When electron carriers in tetragonal In<sub>2</sub>S<sub>3</sub> is calculated with r²SCAN with spin–orbit coupling, the highest power factor normalised by the relaxation time at 300 K is 1.7 ×10¹⁰ W/(m K² s), the highest power factor normalised by the relaxation time at 600 K is 4.6 ×10¹⁰ W/(m K² s) and the highest power factor normalised by the relaxation time at 900 K is 8.8 ×10¹⁰ W/(m K² s).
When electron carriers in Ba<sub>3</sub>SeTe<sub>2</sub> (Immm) is calculated with HSE06 with spin–orbit coupling, the highest power factor normalised by the relaxation time at 300 K is 10 ×10¹⁰ W/(m K² s), the highest power factor normalised by the relaxation time at 600 K is 26 ×10¹⁰ W/(m K² s) and the highest power factor normalised by the relaxation time at 900 K is 46 ×10¹⁰ W/(m K² s).